Within DFT-r2SCAN, Han purple (BaCuSi2O6) [I4_1/acd, no. 142] (at 300 K) is found to have a median speed (heat carriers along the worst direction) of 1.4 km/s and a median lifetime (heat carriers along the worst direction) of 4.2 ps. paramontroseite VO2 [Pnma, no. 62] (at 300 K) was studied in r²SCAN+U, where its median speed (heat carriers along the worst direction) equals 2.8 km/s and its median lifetime (heat carriers along the worst direction) equals 21 ps.